Q: What does r2SCAN+rVV10 give for SrTlSb (Pnma)?
A: The unit cell volume is 403.0 Å³ and the number of formula units Z is 4.

Q: What does DFT-LDA give for trigonal NbSbSeS (No. 156)?
A: The volume of the conventional unit cell (4 atoms) is 84.40 Å³.

Q: What does r2SCAN meta-GGA give for trigonal HfNiPdAl (No. 164)?
A: The conventional cell volume is 124.3 Å³, the number of formula units Z is 2 and the volume per atom is 15.54 Å³.

Q: What does HSE06 hybrid DFT give for CsRbLi2SnSe4 (P2)?
A: The volume of the unit cell is 285.0 Å³ and the number of formula units Z is 1.